Formula  Symmetry  Method  Remark  Result
monoclinic B$_{4}$O$_{5}$F$_{2}$  C2/m, no. 12  r2SCAN+rVV10  elastically unstable  elastic constant (C11) 17.6 GPa; elastic constant (C12) -1.3 GPa; elastic constant (C13) 17.8 GPa; elastic constant (C22) 504 GPa; elastic constant (C23) 11.3 GPa; elastic constant (C33) 24.4 GPa
triclinic CdC$_{2}$O$_{4}$·3H$_{2}$O  P-1, no. 2  r2SCAN+rVV10  -  elastic constant (C44) 13.0 GPa; elastic constant (C55) 16.9 GPa; elastic constant (C66) 10.7 GPa; elastic constant (C14) -5.4 GPa; elastic constant (C15) 1.9 GPa; elastic constant (C16) -2.3 GPa
tetragonal PdHf$_{2}$H$_{2}$  I4/mmm, no. 139  r2SCAN  -  elastic constant (C11) 178 GPa; elastic constant (C12) 123 GPa; elastic constant (C13) 152 GPa; elastic constant (C33) 202 GPa; elastic constant (C44) 60.5 GPa; elastic constant (C66) 24.0 GPa
SrCuGe  I41md  r2SCAN  -  elastic constant (C11) 99.9 GPa; elastic constant (C12) 33.9 GPa; elastic constant (C13) 37.0 GPa; elastic constant (C33) 125 GPa; elastic constant (C44) 35.1 GPa; elastic constant (C66) 33.8 GPa
triclinic C$_{2}$H$_{16}$N$_{2}$Na$_{4}$O$_{16}$P$_{4}$Zn  P-1, no. 2  r2SCAN+rVV10  -  elastic constant (C45) 2.1 GPa; elastic constant (C46) -0.7 GPa; elastic constant (C56) -0.5 GPa
monoclinic PtFeSb$_{6}$  C2/m, no. 12  r2SCAN+rVV10  -  elastic constant (C46) 0.0 GPa
monoclinic Cu$_{2}$AgTeS  P2$_{1}$/m, no. 11  r2SCAN  -  elastic constant (C11) 69.6 GPa; elastic constant (C12) 40.9 GPa; elastic constant (C13) 38.8 GPa; elastic constant (C22) 74.8 GPa; elastic constant (C23) 29.9 GPa; elastic constant (C33) 73.2 GPa
monoclinic VSiP  C2/m, no. 12  r2SCAN  -  elastic constant (C11) 454 GPa; elastic constant (C12) 68.4 GPa; elastic constant (C13) 53.8 GPa; elastic constant (C22) 378 GPa; elastic constant (C23) 75.9 GPa; elastic constant (C33) 393 GPa
tetragonal CuMg$_{2}$  I4/mcm, no. 140  r2SCAN  -  elastic constant (C11) 82.7 GPa; elastic constant (C12) 64.5 GPa; elastic constant (C13) 35.0 GPa; elastic constant (C33) 110 GPa; elastic constant (C44) 33.7 GPa; elastic constant (C66) 42.6 GPa
monoclinic AlAg$_{5}$  C2/m, no. 12  r2SCAN  -  elastic constant (C11) 160 GPa; elastic constant (C12) 86.7 GPa; elastic constant (C13) 75.6 GPa; elastic constant (C22) 161 GPa; elastic constant (C23) 75.7 GPa; elastic constant (C33) 170 GPa
monoclinic GdBO$_{3}$  C2/c, no. 15  r2SCAN  -  elastic constant (C46) 2.3 GPa
monoclinic CsCO$_{2}$N$_{5}$  C2/c, no. 15  r2SCAN  -  elastic constant (C44) 6.3 GPa; elastic constant (C55) 7.9 GPa; elastic constant (C66) 12.5 GPa; elastic constant (C15) -1.7 GPa; elastic constant (C25) 4.7 GPa; elastic constant (C35) -2.3 GPa